We ran DFT-PBEsol on TiS (P-6m2) (+2.25% shear strain between [1-100] and [0001]) and found that its average DOS within approximately ±0.2 eV of the Fermi level is 0.190 states/eV per atom, its mean Fermi speed is 2.211 10⁵ m/s, its strain energy per atom is 3.621 meV atom⁻¹ and its shearing stress is 3.599 GPa.

We ran MGGAC on Sc2CoIn (P4/mmm) and found that its average DOS within approximately ±0.2 eV of the Fermi level is 0.432 states/eV per atom, its mean Fermi speed is 4.734 10⁵ m/s, its near-EF spin polarization is -0.87 % and its maximum site-projected spin moment is 1.471 μ_B.

When L12 Pt3Ag (Pm-3m) is calculated with HSEsol, the average DOS within approximately ±0.2 eV of the Fermi level is 0.661 states/eV per atom.

We ran DFT-r2SCAN on the (1 0 1) Pt3Co4 surface (I4/mmm, tetragonal) (thickness t = 7.9 Å) and found that its average DOS within approximately ±0.2 eV of the Fermi level is 0.937 states/eV per atom, its near-EF spin polarization is -55.13 % and its maximum site-projected spin moment is 2.183 μ_B.

We ran vdW-DF2 on Ru5WN3 (P3m1, trigonal) and found that its average DOS within approximately ±0.2 eV of the Fermi level is 1.110 states/eV per atom.

When ordered Ge0.5Si2.5C (R3m, rhombohedral) is calculated with DFT-HSE06, the average DOS within approximately ±0.2 eV of the Fermi level is 0.103 states/eV per atom.

We ran DFT-r2SCAN on the (10-10) Co5Fe surface (P-3m1, trigonal) (thickness t = 13.6 Å) (remark: doubtful: the cells may differ in a second way, such as a distortion that only some of them made, so their differences needn't come from the stated change) and found that its average DOS within approximately ±0.2 eV of the Fermi level is 0.879 states/eV per atom, its near-EF spin polarization is -72.34 % and its maximum site-projected spin moment is 2.781 μ_B.

When Nb2TaGe6 (C222, orthorhombic) is calculated with rev-vdW-DF2, the average DOS within approximately ±0.2 eV of the Fermi level is 0.414 states/eV per atom.

When Al4ScY3 (Im-3m, cubic) is calculated with DFT-PBEsol, the average DOS within approximately ±0.2 eV of the Fermi level is 0.379 states/eV per atom.

When Nb2MgB6 (P6/mmm, hexagonal) is calculated with r2SCAN+rVV10, the average DOS within approximately ±0.2 eV of the Fermi level is 0.153 states/eV per atom.

We ran WC on AlIr2TaCa (I-4m2, tetragonal) and found that its average DOS within approximately ±0.2 eV of the Fermi level is 0.655 states/eV per atom.

When ZnScMg2 (I4/mmm, tetragonal) is calculated with r2SCAN+rVV10, the average DOS within approximately ±0.2 eV of the Fermi level is 0.420 states/eV per atom.

When PtRuO4 (Cmmm, orthorhombic) (at 6 GPa) is calculated with optPBE-vdW, the average DOS within approximately ±0.2 eV of the Fermi level is 0.667 states/eV per atom.

When Rh3Al5 (P-6m2) is calculated with DFT-r2SCAN (remark: doubtful), the average DOS within approximately ±0.2 eV of the Fermi level is 0.495 states/eV per atom.

When YFe2 (Fd-3m) is calculated with vdW-DF2, the average DOS within approximately ±0.2 eV of the Fermi level is 1.132 states/eV per atom, the near-EF spin polarization is -52.31 % and the maximum site-projected spin moment is 2.157 μ_B. Experimentally, it has an ordered moment of 1.77 μB (cubic, for Fe, from net magnetization and neutron Y moment).

We ran DFT-r2SCAN on ordered Sn0.5Ge0.5 (P6_3mc, hexagonal) and found that its average DOS within approximately ±0.2 eV of the Fermi level is 0.019 states/eV per atom and its relative energy E_rel (reference: Amm2 structure) is -235.5 meV atom⁻¹.

We ran rVV10 on FeMn2CrZr2 (C2/m, monoclinic) (remark: doubtful) and found that its average DOS within approximately ±0.2 eV of the Fermi level is 0.893 states/eV per atom, its near-EF spin polarization is 11.37 % and its maximum site-projected spin moment is 1.823 μ_B.

We ran DFT-r2SCAN on InGeGaTe3 (I4mm, tetragonal) (under biaxial strain of +2% in the (100) plane, other dimensions fixed) (remark: doubtful: the average over energy may be far from the value at the Fermi level itself, and can even change the other way) and found that its average DOS within approximately ±0.2 eV of the Fermi level is 0.350 states/eV per atom.

We ran DFT-HSE06 on the (1 0 0) AlZn2MgCa surface (I-4m2, tetragonal) (thickness t = 8.4 Å) and found that its average DOS within approximately ±0.2 eV of the Fermi level is 0.479 states/eV per atom.

When YLaS2 (R3m, rhombohedral) is calculated with DFT-r2SCAN, the average DOS within approximately ±0.2 eV of the Fermi level is 0.248 states/eV per atom, the mean Fermi speed is 3.769 10⁵ m/s, the direction-averaged ωp is 2.261 eV, the Drude ħω_p (ab-plane component) is 2.473 eV, the Drude ħω_p (c-axis component) is 1.763 eV and the directionally averaged resistivity–mean free path product is 44.28 10⁻¹⁶ Ω m².

We ran vdW-DF-cx on Ir4Mn5 (I4/mmm, tetragonal) (at 3 GPa) (remark: not the ground state; doubtful) and found that its average DOS within approximately ±0.2 eV of the Fermi level is 0.912 states/eV per atom, its near-EF spin polarization is 8.25 % and its maximum site-projected spin moment is 2.294 μ_B.

When Mo3NbTa2 (R-3m, rhombohedral) is calculated with DFT (LDA), the average DOS within approximately ±0.2 eV of the Fermi level is 0.760 states/eV per atom.

When ZnIr2Cr (P4/mmm, tetragonal) is calculated with PBEsol+SOC, the average DOS within approximately ±0.2 eV of the Fermi level is 0.709 states/eV per atom.

When Al3In2N4P (I-4m2, tetragonal) is calculated with DFT-r2SCAN, the average DOS within approximately ±0.2 eV of the Fermi level is 0.048 states/eV per atom.